Simulation summary

InYTe2 in R-3m / r2SCAN+rVV10 / unit cell volume (hexagonal axes) 400.8 Å³ / number of formula units Z 3
Sc2Os3Co in R-3m / MACE-MPA-0 (machine-learned potential) / unit cell volume (hexagonal axes, 18 atoms) 289.0 Å³
CeSrO3 in P3m1 / SevenNet-0 (machine-learned potential) / unit cell volume 78.61 Å³ / number of formula units Z 1
Zn3HgSe4 in Pmm2 / Stillinger-Weber (force field) / unit cell volume 192.2 Å³ / number of formula units Z 1
BeCdK4O4 in I222 / r²SCAN / unit cell volume 329.8 Å³ / number of atoms in the cell 20
CrKCs2Br6 in Fm-3m / HSE / unit cell volume (40 atoms) 1462 Å³
CrF2 in P21/c / GGA-PBE / unit cell volume (6 atoms) 81.63 Å³
ordered MoOBr0.5Cl3.5 in P1 / SevenNet-0+D3(BJ) (machine-learned potential) / unit cell volume (12 atoms) 270.1 Å³
half-Heusler NiTbSb / GGA-PBE / unit cell volume 260.5 Å³ / number of formula units Z 4
Fe4BaNaAs4 in Cmmm / r²SCAN / unit cell volume 412.6 Å³ / number of atoms in the cell 20
Be in P63/mmc / r2SCAN+rVV10 / unit cell volume 15.80 Å³ / number of atoms in the cell 2 / volume per atom 7.900 Å³
CuBaF4 in Cmc21 / GGA-PBEsol / unit cell volume (24 atoms) 338.3 Å³ / volume per atom 14.09 Å³
Pd2GdSi2 in Fmmm / r²SCAN / unit cell volume (20 atoms) 343.4 Å³
zinc-blende HgSe / PET-OMAD-S (machine-learned potential) / unit cell volume 230.7 Å³ / number of formula units Z 4 / volume per atom 28.84 Å³
HgPdTl2Cl6 in C2/m / r²SCAN / unit cell volume 577.2 Å³ / number of formula units Z 2 / volume per atom 28.86 Å³
wurtzite CdTe in P63mc / GGA-PBEsol / unit cell volume 136.9 Å³ / number of atoms in the cell 4
Mo3Nb in P4/mmm / r²SCAN / unit cell volume (4 atoms) 65.13 Å³ / volume per atom 16.28 Å³
PtHfSi in Imm2 / LDA / unit cell volume 191.0 Å³ / number of atoms in the cell 12
WVC2 in P4/mmm / PET-OMAD-S (machine-learned potential) / unit cell volume (Z = 1) 38.38 Å³
CuZn7Al7SnP8S8 in R3m / r2SCANh / unit cell volume (hexagonal axes) 1935 Å³ / number of formula units Z 3
ZrY2P3 in Fmmm / GGA-PBEsol (remark: doubtful: it relaxed to a cell whose proportions differ from the given one's by over 8%) / unit cell volume (24 atoms) 489.6 Å³ / volume per atom 20.40 Å³
Mg3Sc3Pt2 in P-62m / r²SCAN / unit cell volume (Z = 1) 163.5 Å³ / volume per atom 20.43 Å³
ThPd3Se4 in Pm-3n / r2SCAN+rVV10 / unit cell volume 344.5 Å³ / number of atoms in the cell 16
BeNaAs in P63/mmc / SevenNet-l3i5 (machine-learned potential) / unit cell volume (6 atoms) 114.8 Å³